Calculated properties

Calculations on Ta5B2P (space group I4/mcm) with r2SCAN (remark: metallic, and in good metals electrons carry most of the heat) yield a bulk-to-shear modulus ratio of 1.45, a compressional wave velocity of 5.93 km s⁻¹, a transverse sound velocity of 3.56 km s⁻¹, an average elastic wave velocity vm of 3.94 km s⁻¹, a Debye temperature TD of 490 K and a minimum lattice thermal conductivity of 1.3 W/m-K.

With r2SCAN, we obtain for ScPt2O6 (space group P-31m) (remark: metallic, and in good metals electrons carry most of the heat) a bulk-to-shear modulus ratio of 2.53, a compressional wave velocity of 5.73 km s⁻¹, a transverse sound velocity of 2.91 km s⁻¹, an average elastic wave velocity vm of 3.26 km s⁻¹, a Debye temperature TD of 432 K and a minimum lattice thermal conductivity of 1.3 W/m-K.

Calculations on NiLa5Ge2 (space group Pbam) with r2SCAN (remark: metallic, and in good metals electrons carry most of the heat) yield a bulk-to-shear modulus ratio of 2.08, a compressional wave velocity of 3.67 km s⁻¹, a transverse sound velocity of 1.99 km s⁻¹, an average elastic wave velocity vm of 2.22 km s⁻¹, a Debye temperature TD of 215 K and a minimum lattice thermal conductivity of 0.45 W/m-K.

Calculations on In2IrMg (space group Cmcm) with r2SCAN (remark: metallic, and in good metals electrons carry most of the heat) yield a bulk-to-shear modulus ratio of 3.21, a compressional wave velocity of 3.79 km s⁻¹, a transverse sound velocity of 1.78 km s⁻¹, an average elastic wave velocity vm of 2.00 km s⁻¹, a Debye temperature TD of 219 K and a minimum lattice thermal conductivity of 0.55 W/m-K.

With r2SCAN, we obtain for IrNiMg (space group Imma) (remark: metallic, and in good metals electrons carry most of the heat) a bulk-to-shear modulus ratio of 2.29, a compressional wave velocity of 5.14 km s⁻¹, a transverse sound velocity of 2.70 km s⁻¹, an average elastic wave velocity vm of 3.02 km s⁻¹, a Debye temperature TD of 369 K and a minimum lattice thermal conductivity of 0.99 W/m-K.

Calculations on MoHfAs4 (space group Cm) with r2SCAN (remark: metallic, and in good metals electrons carry most of the heat) yield a bulk-to-shear modulus ratio of 1.41, a compressional wave velocity of 5.36 km s⁻¹, a transverse sound velocity of 3.23 km s⁻¹, an average elastic wave velocity vm of 3.58 km s⁻¹, a Debye temperature TD of 404 K and a minimum lattice thermal conductivity of 0.95 W/m-K.

Calculations on RhSbS (space group P2_13) with r2SCAN yield a bulk-to-shear modulus ratio of 1.61, a compressional wave velocity of 5.60 km s⁻¹, a transverse sound velocity of 3.26 km s⁻¹, an average elastic wave velocity vm of 3.62 km s⁻¹, a Debye temperature TD of 406 K and a minimum lattice thermal conductivity of 0.96 W/m-K.

With r2SCAN, we obtain for Sn2YBa3O9 (space group P-3m1) (remark: metallic, and in good metals electrons carry most of the heat) a bulk-to-shear modulus ratio of 1.84, a compressional wave velocity of 6.05 km s⁻¹, a transverse sound velocity of 3.39 km s⁻¹, an average elastic wave velocity vm of 3.78 km s⁻¹, a Debye temperature TD of 455 K and a minimum lattice thermal conductivity of 1.2 W/m-K.